Sc2Se3, atomically thin sheet, two stacked monolayers, same orientation, selenium above deeper-lying selenium by PET-MAD-S 1.6+D3(BJ) (machine-learned potential) -> bilayer binding energy 0.343 J/m^2